First-principles data

According to DFT (LDA), trigonal TaZrSe₂Te₂ (P3̄m1) (pressurized to 1.5 GPa) has a density of states N(E) averaged over approximately EF ± 0.2 eV of 0.487 states/eV per atom.
According to DFT (LDA), tetragonal GaCoZr₄(101) (P4/mcc) (8.3 Å thin film) has a density of states N(E) averaged over approximately EF ± 0.2 eV of 1.314 states/eV per atom.